{"formula": "Al4CoLa", "sg": "Pmma, #51", "case": "mobile electrons", "xc": "HSE06 + spin-orbit coupling", "Seebeck coefficient at 600 K (doping 1e+18 per cm³) [μV/K]": -15, "Seebeck coefficient at 600 K (doping 1e+19 per cm³) [μV/K]": -15, "Seebeck coefficient at 600 K (doping 1e+20 per cm³) [μV/K]": -20, "Seebeck coefficient at 600 K (doping 1e+21 per cm³) [μV/K]": -45}